ordered PbS<sub>0.25</sub>Se<sub>0.75</sub> [Pmmm, no. 47] by r2SCAN+SOC => unit-cell volume 229.0 Å³, number of atoms in the cell 8
PdNbHf [P4/nmm, no. 129] by mBEEF => unit-cell volume (6 atoms) 105.9 Å³
WTa<sub>2</sub>N<sub>3</sub> [P-62c, no. 190] by HSE06 => unit-cell volume 133.0 Å³, number of atoms in the cell 12
Sc<sub>2</sub>GeS [R-3m, no. 166] by r²SCAN => unit-cell volume (hexagonal axes, Z = 3) 233.8 Å³